Calculations on ilmenite-type NaNbO3 with PBEsol yield a formation energy of -2.56 eV/atom. Measurements on NaNbO3 (Pbcm) find a formation enthalpy of -2.7277 eV/atom (298 K).
With r2SCAN, we obtain for (HfO2)0.802(Y2O3)0.198 glass (remark: a learned potential made the glass) a static dielectric constant of 19.309.
Calculations on electrons as charge carriers in defect chalcopyrite CdGa2S4 with r2SCAN + spin-orbit coupling yield a Seebeck coefficient at 600 K (doping 1e+18 per cm³) of -402 μV/K, a Seebeck coefficient at 600 K (doping 1e+19 per cm³) of -212 μV/K and a Seebeck coefficient at 600 K (doping 1e+20 per cm³) of -71 μV/K.
With HSE06, we obtain for MgTiF6 (space group No. 163) (-1.5% uniaxial strain along [0001]) a lattice constant a of 5.041 Å, a lattice constant c of 9.063 Å, a density of 3.099 g/cm³, a mean distance to the nearest neighbour of 1.884 Å, a shortest distance from Mg to its first shell of neighbours of 1.994 Å and a longest distance from Mg to its first shell of neighbours of 1.994 Å.